DFT results

When Hf2TiCS2 (R3m, rhombohedral) is calculated with r²SCAN, the total spin moment is 0.00 μB/formula unit.
When AgBe2AlTe4 (I-4, tetragonal) is calculated with r2SCAN+rVV10, the net moment is 0.00 μB/formula unit.
When Rb4MgPu3O12 (Im-3m, cubic) is calculated with r²SCAN, the total magnetic moment is 6.0 μB per formula unit.
We ran LDA on SrCaZrMnO6 (Pmmm, orthorhombic) (remark: another spin order may be lower) and found that its magnetic moment per formula unit is 3.0 μB.
We ran vdW-DF2 on MnPt4Pd3 (I4/mmm) and found that its net moment is 4.74 μB/formula unit.
When HfCuSiSb (P4/nmm, tetragonal) is calculated with r²SCAN, the total magnetic moment is 0.00 μB/formula unit.
When Cs2CuNiCl6 (I4/mmm, tetragonal) is calculated with r2SCAN+U+rVV10, the magnetic moment per formula unit is 0.00 μB.
We ran LDA on NiMn (R-3m, rhombohedral) and found that its magnetic moment is 0.00 μB/formula unit.
When CsCoV2O7 (P2/c, monoclinic) is calculated with PBE+U, the net moment is 0.00 μB/formula unit.
We ran r2SCAN+rVV10 on ZrTeS (P-3m1, trigonal) and found that its net magnetic moment per formula unit is 0.00 μB.
We ran r²SCAN on Sc11Ni4Al9 (Cmmm, orthorhombic) and found that its magnetic moment is 0.00 μB/formula unit.
When MnPd2Zn (Fm-3m, cubic) is calculated with LDA (remark: another spin order may be lower), the net magnetic moment per formula unit is 4.13 μB.